DFT results

LiCu2TaO4 in C2/c, #15; DFT-r2SCAN; volume of the unit cell: 373.8 Å³; number of formula units Z: 4
Ta3B4 in Immm, #71; DFT-r2SCAN; conventional cell volume: 144.2 Å³; number of atoms in the cell: 14; volume per atom: 10.30 Å³
layered LiVO2; DFT-PBE; unit cell volume (hexagonal axes): 105.8 Å³; number of formula units Z: 3
BaLa3O4N in Cmc21; DFT-PBE; unit cell volume (36 atoms): 679.3 Å³; volume per atom: 18.87 Å³
Ta2W3Ru2 in R-3m, #166; DFT-HSE06; conventional cell volume (hexagonal axes, 21 atoms): 330.4 Å³
Co3NiSi8 in Cmmm, #65; DFT-PBE; unit cell volume (Z = 2): 309.4 Å³; volume per atom: 12.89 Å³
Mg3ZnO4 in Imm2, #44; DFT-PBEsol; cell volume V: 178.0 Å³; number of atoms in the cell: 16; volume per atom: 11.12 Å³
Ge2N2O in Cmc21; DFT-PBE; cell volume: 287.3 Å³; number of atoms in the cell: 20; volume per atom: 14.37 Å³
CuAu2Zn in P4/mmm, #123; DFT-r2SCAN; unit-cell volume: 60.20 Å³; number of formula units Z: 1
Be4HfZr in C2/m; DFT-HSE06; cell volume: 159.7 Å³; number of atoms in the cell: 12; volume per atom: 13.31 Å³
Cd2STe in R-3m, #166; DFT-PBEsol; cell volume V (hexagonal axes): 556.4 Å³; number of atoms in the cell: 24
mercury sulfide in P4_2/mnm, #136; AM05; unit cell volume: 217.9 Å³; number of formula units Z: 4; volume per atom: 27.24 Å³
NaMnF5 in C2/c; r2SCAN+U; unit cell volume: 374.1 Å³; number of atoms in the cell: 28; volume per atom: 13.36 Å³
Tl2TiF6 in P-3m1, #164; DFT-r2SCAN; unit cell volume (9 atoms): 145.2 Å³
W2TaAl3 in Cmmm; PET-OMat-S (machine-learned potential); volume of the unit cell: 190.9 Å³; number of formula units Z: 2
Ni2Ir in P-6m2, #187; DFT-PBEsol; unit cell volume: 71.60 Å³; number of atoms in the cell: 6
PdBi2 in Pa-3, #205; DFT (LDA); conventional cell volume (Z = 4): 300.3 Å³; volume per atom: 25.03 Å³
Sr4Zn in I4/m, #87; vdW-DF3-opt1; volume of the unit cell (Z = 2): 408.5 Å³; volume per atom: 40.85 Å³
Ba3SrPb4 in Cm, #8; DFT-PBE; volume of the conventional unit cell: 659.8 Å³; number of formula units Z: 2
MgCuGa in Pnma, #62; r2SCAN+rVV10; volume of the conventional unit cell: 187.8 Å³; number of formula units Z: 4
MgPtO3 in R3c; DFT-r2SCAN; volume of the unit cell (hexagonal axes, 30 atoms): 315.0 Å³; volume per atom: 10.50 Å³
Cd3In2GeO8 in Cm, #8; DFT (LDA); unit cell volume (Z = 2): 368.2 Å³
Cd5HgSe4Te2 in P3m1, #156; MACE-MPA-0+D3(BJ) (machine-learned potential); unit cell volume (12 atoms): 373.6 Å³
ScPtNiIn in I-4m2, #119; HISS; unit cell volume: 130.7 Å³; number of atoms in the cell: 8; volume per atom: 16.33 Å³